First-principles data

ZrTa3AlSn (Aem2), 1 + 1 superlattice | MGGAC | density of states within about 0.4 eV of the Fermi level 0.582 states/eV per atom
trigonal W₂Mo₂CrN₅ (P3m1), external pressure of 10 GPa | optB88-vdW | density of states within about 0.4 eV of the Fermi level 0.625 states/eV per atom
monoclinic Sc₄NS (C2/m), Cl-for-N substitution (Cl_N), 1 out of 6 | GGA-PBEsol | density of states within about 0.4 eV of the Fermi level 0.701 states/eV per atom
orthorhombic CoNiInSb (Pmma), neutral B at an interstitial site (Bᵢ), simulation box of 32 atoms | HSE03 | density of states within about 0.4 eV of the Fermi level 0.352 states/eV per atom | spin polarisation near the Fermi level -0.64 % | largest spin moment on one atom 1.669 μB
tetragonal CuRh₂O₄ (I4₁/amd), Se-for-O substitution (Se_O), 1 out of 16 | GGA-PBEsol | density of states within about 0.4 eV of the Fermi level 0.827 states/eV per atom | net spin moment of the cell 0.000 μB | largest spin moment on one atom 0.000 μB
cubic Nb₈AlCr₃Mo₄ (Pm3̄m), fixed Nb₈Ta₃AlMo₄ cell | DFT-LDA | density of states within about 0.4 eV of the Fermi level 1.028 states/eV per atom
AlB2-type thorium disilicide, neutral Si vacancy (V_Si), simulation box of 24 atoms | r2SCAN+SOC | density of states within about 0.4 eV of the Fermi level 0.530 states/eV per atom
tetragonal AgCuSb (P4/nmm), Si-for-Sb substitution (Si_Sb), 1 out of 8 | GGA-PBEsol | density of states within about 0.4 eV of the Fermi level 0.313 states/eV per atom
Zr3Ti2Cu (P4/mmm) | DFT-LDA | density of states within about 0.4 eV of the Fermi level 1.232 states/eV per atom
tetragonal TiNb₂Ni₂Ru (I4/mmm) | GGA-PBEsol | density of states within about 0.4 eV of the Fermi level 0.832 states/eV per atom | shear modulus (Hill average) 67.26 GPa | Young's modulus (Hill average) 182.6 GPa | highest zone-centre vibration of the computed cell 340.2 cm⁻¹ | Poisson's ratio (Hill average) 0.358 | longitudinal speed of sound in a polycrystal 5.833 km/s
cubic Zr₂MoCu (Fm3̄m), vanadium-for-Mo substitution, 1 out of 8 | HSE | density of states within about 0.4 eV of the Fermi level 0.589 states/eV per atom | spin polarisation near the Fermi level -2.07 % | largest spin moment on one atom 2.708 μB
HfNb2Mo3N6 (P312), W substituting for Nb (site 2 of 2), 1 in 6 | GGA-PBEsol | density of states within about 0.4 eV of the Fermi level 0.389 states/eV per atom
α-tungsten monocarbide, Nb-for-W substitution (Nb_W), 1 out of 18 | optPBE-vdW | density of states within about 0.4 eV of the Fermi level 0.208 states/eV per atom
hexagonal indium(II) telluride (InTe) (P6₃/mmc) | GGA-PBEsol | density of states within about 0.4 eV of the Fermi level 0.320 states/eV per atom
tetragonal Co₂ZrSi₂ (I4/mmm), Ge-for-Si substitution (Ge_Si), 1 out of 10 | HSE | density of states within about 0.4 eV of the Fermi level 0.301 states/eV per atom
VNbTaO6 (P42nm), spins ferromagnetic | AM05 | density of states within about 0.4 eV of the Fermi level 0.406 states/eV per atom | spin polarisation near the Fermi level 44.45 % | largest spin moment on one atom 2.193 μB
trigonal Ta₃WCo₈ (P3m1), Hf-for-Ta substitution (Hf_Ta) (next to 12 Co, 1 Ta and 3 W), 1 out of 9 | SG4 | density of states within about 0.4 eV of the Fermi level 1.465 states/eV per atom
monoclinic LaGa (P2₁/m) | GGA-PBEsol | density of states within about 0.4 eV of the Fermi level 1.070 states/eV per atom
trigonal MoSnPt₃Se₁₀ (P3m1) | r2SCAN+rVV10 | density of states within about 0.4 eV of the Fermi level 0.241 states/eV per atom
4H(a)-tantalum(IV) selenide, Ga-for-Ta substitution (Ga_Ta) (site 1 of 3), dopant: Ga, 25% | rVV10 | density of states within about 0.4 eV of the Fermi level 0.676 states/eV per atom
monoclinic Hf₇PdN₈ (Cm), distant dopant pair | HSE (remark: doubtful: a label or description may not fit the structure that was computed) | density of states within about 0.4 eV of the Fermi level 0.179 states/eV per atom
trigonal Ti₇W₆O₃₀ (P3) | r²SCAN | density of states within about 0.4 eV of the Fermi level 0.268 states/eV per atom
monoclinic Co₅Ga (C2/m) | r²SCAN | density of states within about 0.4 eV of the Fermi level 0.734 states/eV per atom | spin polarisation near the Fermi level -61.45 % | largest spin moment on one atom 1.862 μB